Computed values

cubic Cs2LiAmI6 in Fm-3m was studied in r²SCAN+rVV10, where its energy above the convex hull equals 9 meV/atom, its E_coh per atom equals 3.00 eV/atom, its calculated density equals 4.96 g cm⁻³ and its formation enthalpy with spin-orbit coupling equals -1.549 eV/atom.
Na5V3F14 in Cccm was studied in r²SCAN+U, where its energy above the convex hull equals 10 meV/atom and its calculated density equals 3.23 g cm⁻³.
monoclinic ScPaTe4 in P2/m was studied in r²SCAN+rVV10, where its energy above the convex hull equals 26 meV/atom, its E_coh per atom equals 4.65 eV/atom, its calculated density equals 6.36 g cm⁻³ and its formation enthalpy with spin-orbit coupling equals -1.147 eV/atom.
Ra2MgWO6 in Fm-3m was studied in r2SCAN, where its energy above the convex hull equals 0.0 meV/atom, its E_coh per atom equals 5.87 eV/atom, its calculated density equals 8.97 g cm⁻³ and its formation enthalpy with spin-orbit coupling equals -2.901 eV/atom.
Within r²SCAN+rVV10, orthorhombic Sr6As3O in Cmc21 is found to have an energy above the convex hull of 110 meV/atom, an E_coh per atom of 3.92 eV/atom and a calculated density of 3.91 g cm⁻³.
Within r²SCAN+U, monoclinic PuZrF7 in P21 is found to have an energy above the convex hull of 48 meV/atom and a calculated density of 5.11 g cm⁻³.
rhombohedral NaLuPo2 in R-3m was studied in r²SCAN+rVV10, where its energy above the convex hull equals 0.0 meV/atom, its E_coh per atom equals 3.85 eV/atom, its calculated density equals 7.91 g cm⁻³ and its formation enthalpy with spin-orbit coupling equals -1.087 eV/atom.
FrHBrCl in Pm was studied in r²SCAN+rVV10, where its energy above the convex hull equals 28 meV/atom, its calculated density equals 3.81 g cm⁻³ and its formation enthalpy with spin-orbit coupling equals -1.291 eV/atom.
monoclinic KTi2SbO6 in C2/c was studied in r2SCAN, where its energy above the convex hull equals 76 meV/atom, its E_coh per atom equals 5.61 eV/atom, its calculated density equals 3.56 g cm⁻³ and its formation enthalpy with spin-orbit coupling equals -2.621 eV/atom.
LiPbSb in P4/nmm was studied in r²SCAN+rVV10, where its energy above the convex hull equals 0.0 meV/atom, its E_coh per atom equals 2.87 eV/atom, its calculated density equals 7.30 g cm⁻³ and its formation enthalpy with spin-orbit coupling equals -0.331 eV/atom.
orthorhombic Tl3FeCl6 in Cmc21 was studied in r²SCAN+U+rVV10, where its energy above the convex hull equals 67 meV/atom, its calculated density equals 4.55 g cm⁻³ and its formation enthalpy with spin-orbit coupling equals -1.036 eV/atom.
tetragonal SrMg30NiO32 in P4/mmm was studied in r²SCAN+U, where its energy above the convex hull equals 43 meV/atom and its calculated density equals 3.76 g cm⁻³.
cubic perovskite CsCdBr3 in Pm-3m was studied in r²SCAN+rVV10, where its energy above the convex hull equals 18 meV/atom, its E_coh per atom equals 2.79 eV/atom and its calculated density equals 4.86 g cm⁻³. In experiments on CsCdBr3 (hexagonal, P63/mmc), the density is 4.77 g/cm³.
TlAgFe2I8 in C2/m was studied in r²SCAN+U+rVV10, where its energy above the convex hull equals 82 meV/atom, its calculated density equals 5.02 g cm⁻³ and its formation enthalpy with spin-orbit coupling equals -0.283 eV/atom.
Within r2SCAN, monoclinic CsCr5Se8 in C2/m is found to have an energy above the convex hull of 0.0 meV/atom, an E_coh per atom of 3.71 eV/atom and a calculated density of 5.42 g cm⁻³.
orthorhombic ordered Hg0.5Cd0.5S in Pmn21 was studied in r²SCAN+rVV10, where its energy above the convex hull equals 25 meV/atom, its E_coh per atom equals 2.55 eV/atom, its calculated density equals 6.18 g cm⁻³ and its formation enthalpy with spin-orbit coupling equals -0.494 eV/atom.